Calculated properties

Cu$_{5}$NiPt$_{2}$ (No. 139) was studied in MACE-MPA-0 (machine-learned potential), where its unit cell volume equals 205.2 Å³, its number of formula units Z equals 2 and its volume per atom equals 12.83 Å³. Within HSE06, ordered SrMnSn$_{0.75}$Ge$_{0.25}$ (No. 107) (remark: not the ground state; doubtful) is found to have a unit cell volume of 678.8 Å³, a number of atoms in the cell of 24 and a volume per atom of 28.28 Å³. Sc2TcO5 (P1) was studied in r2SCAN, where its unit cell volume equals 189.9 Å³ and its number of formula units Z equals 2. Within MACE-MPA-0 (machine-learned potential), scheelite strontium tungsten oxide is found to have a unit cell volume (24 atoms) of 370.6 Å³. Within r2SCAN, AlBe$_{2}$NbO$_{6}$ (No. 148) is found to have a unit cell volume (hexagonal axes, 30 atoms) of 267.9 Å³. Cu2CdSnTe4 (I-42m) was studied in r2SCAN+rVV10, where its unit cell volume (Z = 2) equals 475.5 Å³. Within r2SCAN, Ag$_{2}$BaS$_{4}$Ti (No. 121) is found to have a unit cell volume (16 atoms) of 385.8 Å³. Within vdW-DF-cx, α-stannous selenide (No. 62) is found to have a unit cell volume of 209.7 Å³ and a number of formula units Z of 4. Al$_{3}$Ti$_{2}$ (No. 139) was studied in r2SCAN, where its unit cell volume (10 atoms) equals 160.3 Å³ and its volume per atom equals 16.03 Å³. Within r2SCAN+rVV10, BaCu3Si (P4/nmm) is found to have a unit cell volume (10 atoms) of 186.7 Å³. Within r2SCAN+rVV10, monazite-type bismuth orthoarsenate is found to have a unit cell volume of 318.5 Å³ and a number of atoms in the cell of 24. Within SevenNet-0 (machine-learned potential), W3Re (Pm-3n) is found to have a unit cell volume (Z = 2) of 129.0 Å³ and a volume per atom of 16.13 Å³.